Formula, Space group, Method, Magnetic moment [μB/atom]
trigonal cesium barium telluride (Cs2BaTe2), #164, r2SCAN+rVV10, 0.00